Calculated properties

1. CuPt (space group P-6m2): PBE volume of the conventional unit cell 28.17 Å³, number of atoms in the cell 2
2. PbCdBr2I2 (space group C2/m, monoclinic): HSE06+D3(BJ) volume of the conventional unit cell 410.9 Å³, number of atoms in the cell 12